We ran r2SCAN+rVV10 on PdSiTe3 in C2/m and found that its elastic constant C46 is 3.5 GPa.
When triclinic LaAgW2O8 in P-1, #2 is calculated with r2SCAN, the computed E_g^dir is 2.39 eV and the computed energy gap including spin-orbit interaction is 2.05 eV.
When tetragonal Sr2Sc2Sn2O in I4/mmm, #139 is calculated with r2SCAN, the electronic DOS at the Fermi energy is 0.051 per eV per atom.
When tetragonal La2Rh4CuSn3 in P-4m2, #115 is calculated with r2SCAN, the mean Bader basin volume V_Bader of La is 22.2 Å^3, the mean Bader basin volume V_Bader of Rh is 22.0 Å^3, the mean Bader basin volume V_Bader of Cu is 15.2 Å^3 and the mean Bader basin volume V_Bader of Sn is 20.5 Å^3.
We ran r2SCAN on orthorhombic Ni4Rh3B4 in Immm, #71 and found that its elastic constant C44 is 40.7 GPa, its elastic constant C55 is 34.0 GPa and its elastic constant C66 is 130 GPa.
When NiAs-type PtSn in P63/mmc is calculated with r2SCAN, the computed energy gap including spin-orbit interaction is 0.00 eV. Experiment gives it a band gap of 0 eV (B8_1, a metal, no gap).
When triclinic Ca2TaVO6 in P-1, #2 is calculated with r2SCAN+U, the elastic constant C45 is -2.5 GPa, the elastic constant C46 is -1.0 GPa and the elastic constant C56 is -2.1 GPa.
We ran r2SCAN on monoclinic AgTiTeO6 in C2/c, #15 and found that its Néel temperature is 30 K, its mean-field ordering temperature is 82 K, its T_CW is -97 K, its magnon bandwidth W is 46 meV, its max. magnon speed is 42 km/s and its min. magnon speed is 7.6 km/s.
When orthorhombic Sc5Sb4Te in Immm, #71 is calculated with MACE-MPA-0 (machine-learned potential), the lowest optical phonon frequency at Γ (imaginary shown as negative) is 59.06 cm^-1.
We ran r2SCAN on Zr6CoCu in I4/mmm and found that its real relative permittivity (n² − k²) at 633 nm is -7.2 and its imaginary relative permittivity (2nk) at 633 nm is 23.
We ran r2SCAN+U on rhombohedral Sr3NiPtO6 in R-3c, #167 and found that its specific heat capacity at room temperature is 0.380 kJ/(kg K).
When triclinic K6U2Mo4O21 in P-1, #2 is calculated with r2SCAN shifted to the HSE06 gap, the refractive index for 589 nm light polarised at an angle of 23° to the b-axis is 1.80, the refractive index at 589 nm for light polarized at 15° to a is 1.83 and the n at 589 nm along the indicatrix axis 36° from the crystallographic c axis is 1.85.
When rhombohedral Ba4Pd4Li3AuZn4 in R3m, #160 is calculated with BEEF-vdW, the formation enthalpy is -0.5 eV per atom.
We ran PET-OMat-S (machine-learned potential) on Hf2RuRh in P4/mmm (3 + 3 superlattice) and found that its formation enthalpy is -0.8 eV per atom.
We ran r2SCAN on monoclinic Sr2Pt3Al9 in C2/c, #15 and found that its electric field gradient V_zz at Sr is 0.39 ×10²¹ V/m², its asymmetry parameter of the electric field gradient at Sr is 0.95, its Sr quadrupolar coupling magnitude is 2.90 MHz and its highest nuclear quadrupole resonance frequency of strontium is 0.446 MHz.
When tetragonal Cs2Ca2AsSb in P4mm, #99 (at the lattice parameters of Cs2Sr2AsSb) is calculated with PBEsol, the mean NN distance is 3.379 Å and the average Ca-site bond length (4 nearest neighbors) is 3.109 Å.
When trigonal HfTaN in P3m1, #156 is calculated with r2SCAN, the per-atom electron population of the occupied Hf(5d) states is 2.7, the occupied Hf 5d band center relative to the Fermi level is -2.99 eV, the per-atom electron population of the occupied Ta(5d) states is 3.6, the occupied Ta 5d band center relative to the Fermi level is -2.92 eV, the per-atom electron population of the occupied N(2p) states is 4.1 and the occupied N 2p band center relative to the Fermi level is -6.30 eV.
When Ge substituting for Al (next to 3 Mg and 6 Y) in MgYAl in P31m (1 in 9) is calculated with PBEsol, the substitution energy is -1.1 eV.
We ran PBEsol on Y2BC3 in Imm2 and found that its computed VBM–CBM gap is 0.0 eV.
When rhombohedral NaLiPb2Br6 in R3, #146 is calculated with r2SCAN+rVV10, the density-of-states mass of conduction electrons is 6.4 mₑ, the CB effective density of states at room temperature is 4.1e+20 per cm³, the ΔE to next CB is 0.06 eV, the effective mass of a hole (m*_h) is 1.3 mₑ, the DOS effective mass m*_DOS (holes) is 1.3 mₑ and the effective density of states in the valence band at room temperature is 3.9e+19 per cm³.
We ran r2SCAN on Cl as an interstitial at the interface of GaAs on Ge(110) (1.46×10¹⁴ per cm²) and found that its E_rel of an interstitial in bulk Ge vs. the main interface site is 0.39 eV, its relative energy when substituting for Ge in the bulk-like region of Ge (main interface site = 0) is 0.51 eV, its relative energy when substituting for Ge in the first Ge atomic layer (main interface site = 0) is 0.04 eV and its E_rel of the interface interstitial vs. the main interface site is 0.00 eV.
When tetragonal Co2Pt4AuNi in P4mm, #99 is calculated with PET-OMat-S (machine-learned potential), the elastic modulus C44 is 67.76 GPa, the Poisson's ratio (Voigt–Reuss–Hill average) is 0.341, the polycrystalline longitudinal elastic wave velocity v_l is 4.054 km/s, the polycrystalline transverse sound velocity is 1.993 km/s and the Debye temperature from elastic constants is 274.7 K.
We ran HSE06 on tetragonal Ba4AsP2 in I-42d, #122 and found that its computed VBM–CBM gap is 0.0 eV.
When rhombohedral RbBr2Cl in R3m, #160 is calculated with HSE06, the computed E_g^dir is 3.50 eV and the computed energy gap including spin-orbit interaction is 3.11 eV.
When orthorhombic Cs2Mg3SiAs4 in C222, #21 is calculated with r2SCAN+rVV10, the shortest Si–As distance is 2.44 Å, the shortest Mg–As distance is 2.61 Å and the shortest Cs–As distance is 3.71 Å.
When CoSn2I6 in C2/m (on the lattice of CoPb2I6) is calculated with SCAN+rVV10, the magnetic moment is 0.3 μ_B/atom.
We ran r2SCAN on Sc3SbTe2 in Immm and found that its magnetic moment is 0.0 μ_B/atom.
When hexagonal HfZrBiP in P63mc, #186 is calculated with r2SCAN, the mean interband ε″ (800–2500 nm) is 35.
When SnO2 (100) [P42/mnm] covered by Mo (100) [Im-3m] is calculated with r2SCAN+rVV10 (remark: this method failed a lab check: work of separation), the ideal work of separation is 3.47 J/m^2.
When Mg3Zn3HfO8 in C2/m is calculated with SevenNet-l3i5 (machine-learned potential), the G_VRH is 53.44 GPa, the Hill Young's modulus E_H is 141.4 GPa, the Poisson's ratio (Voigt–Reuss–Hill average) is 0.323, the polycrystalline longitudinal elastic wave velocity v_l is 5.942 km/s, the polycrystalline transverse sound velocity is 3.041 km/s and the Debye temperature from elastic constants is 455.7 K.
We ran r2SCAN on Hf2Pd3Hg in P4mm and found that its formation enthalpy is -0.7 eV per atom.
We ran r2SCAN+rVV10 on triclinic Y6MnBr10 in P-1, #2 and found that its magnetic moment is 0.0 μ_B/atom.